Computed values

Li2La2Sb2S in I4/mmm was studied in r2SCAN+rVV10, where its unit cell volume equals 377.9 Å³ and its number of formula units Z equals 2.

tetragonal Hf1 N2 Zn1 in No. 122 was studied in PET-MAD-S 1.6 (machine-learned potential), where its unit cell volume equals 212.9 Å³ and its number of formula units Z equals 4.

Within LDA, rhombohedral Al1 O2 V1 in No. 166 is found to have a unit cell volume (hexagonal axes, Z = 3) of 119.6 Å³.

Within r2SCAN+rVV10, tetragonal Al1 Ca2 O4 in No. 139 is found to have a unit cell volume of 159.0 Å³, a number of formula units Z of 2 and a volume per atom of 11.36 Å³.

gaspéite (NiCO3) was studied in revTPSS, where its unit cell volume (hexagonal axes) equals 269.1 Å³ and its number of atoms in the cell equals 30.

Within r²SCAN, tetragonal Mn1 Sb5 Zr10 in No. 97 is found to have a unit cell volume (32 atoms) of 698.6 Å³ and a volume per atom of 21.83 Å³.

CuAlSeS in Cc was studied in HSE06, where its unit cell volume equals 323.7 Å³ and its number of atoms in the cell equals 16.

Zn2Fe3O8 in R-3m was studied in r2SCAN+U, where its unit cell volume (hexagonal axes) equals 422.0 Å³, its number of formula units Z equals 3 and its volume per atom equals 10.82 Å³.

orthorhombic Sn13 Sr3 in No. 38 was studied in r²SCAN, where its unit cell volume equals 946.9 Å³, its number of atoms in the cell equals 32 and its volume per atom equals 29.59 Å³.

Within PBEsol, monoclinic Ga1 N4 Sc2 Y1 in No. 6 is found to have a unit cell volume (Z = 1) of 109.5 Å³ and a volume per atom of 13.68 Å³.

CuZn2GaS4 in I-42m was studied in HSE06, where its unit cell volume equals 311.4 Å³, its number of atoms in the cell equals 16 and its volume per atom equals 19.46 Å³.

tetragonal Bi1 O2 Y2 in No. 139 was studied in PET-OMAD-S (machine-learned potential), where its unit cell volume equals 196.3 Å³ and its number of formula units Z equals 2.

Within PBEsol, Na3LiCl4 in Pm-3m is found to have a unit cell volume of 166.6 Å³ and a number of formula units Z of 1.

hexagonal C1 Li1 Na1 O3 in No. 194 was studied in SevenNet-l3i5+D3(BJ) (machine-learned potential), where its unit cell volume (12 atoms) equals 142.9 Å³.

Within r2SCAN+rVV10, monoclinic Br2 N1 V1 in No. 12 is found to have a unit cell volume (16 atoms) of 362.7 Å³.

Within r2SCAN+rVV10, rhombohedral Bi1 K1 Po2 in No. 166 is found to have a unit cell volume (hexagonal axes, 12 atoms) of 467.3 Å³.

beta-Sr2SiO4 was studied in r²SCAN, where its unit cell volume equals 391.4 Å³ and its number of atoms in the cell equals 28.

Within r2SCAN+rVV10, rhombohedral Cl6 Co1 Ti1 in No. 146 is found to have a unit cell volume (hexagonal axes) of 542.9 Å³ and a number of atoms in the cell of 24.

Within vdW-DF2, tetragonal B1 Mg3 N3 in No. 123 is found to have a unit cell volume (Z = 1) of 80.24 Å³.

Within PBEsol+D3(BJ)-ATM, tetragonal Ga2 Mg1 Te4 in No. 111 is found to have a unit cell volume (Z = 1) of 210.0 Å³.

Within r2SCAN+rVV10, CsCeTe4 in P4/nbm is found to have a unit cell volume (12 atoms) of 462.1 Å³.

Hg5CrNi2O8 in P4/mmm was studied in PBEsol (remark: doubtful: it relaxed to a cell whose proportions differ from the given one's by over 8%), where its unit cell volume equals 207.7 Å³, its number of formula units Z equals 1 and its volume per atom equals 12.98 Å³.

Within SevenNet-0 (machine-learned potential), monoclinic Ni5 Pd3 in No. 6 is found to have a unit cell volume of 102.3 Å³, a number of formula units Z of 1 and a volume per atom of 12.79 Å³.

tetragonal Na1 Te2 Tl1 in No. 122 was studied in r2SCAN+rVV10, where its unit cell volume (Z = 4) equals 619.8 Å³.

monoclinic Ga7 In2 Lu3 O18 in No. 8 was studied in r²SCAN, where its unit cell volume (60 atoms) equals 739.8 Å³.

Within PET-OMat-S (machine-learned potential), hexagonal C2 Si1 W1 in No. 186 is found to have a unit cell volume of 93.75 Å³ and a number of atoms in the cell of 8.

monoclinic As1 Au6 Cs2 Rb4 Sb3 in No. 6 was studied in N12, where its unit cell volume equals 534.3 Å³, its number of atoms in the cell equals 16 and its volume per atom equals 33.40 Å³.

orthorhombic In1 Mg2 N1 S4 Zn2 in No. 29 was studied in r²SCAN, where its unit cell volume equals 1582 Å³ and its number of formula units Z equals 8.

Within r2SCAN+U, trigonal Cu2 O9 Sr3 W1 in No. 164 is found to have a unit cell volume of 177.9 Å³ and a number of formula units Z of 1.

monoclinic Br1 Te1 Tl3 in No. 12 was studied in r2SCAN+rVV10, where its unit cell volume equals 708.3 Å³, its number of atoms in the cell equals 20 and its volume per atom equals 35.42 Å³.

Within PBEsol, orthorhombic Cd2 S3 Zn1 in No. 36 is found to have a unit cell volume of 546.6 Å³ and a number of atoms in the cell of 24.

trigonal Mo1 Re1 S2 Se2 in No. 156 was studied in PBE+D3(BJ), where its unit cell volume equals 109.1 Å³, its number of formula units Z equals 1 and its volume per atom equals 18.18 Å³.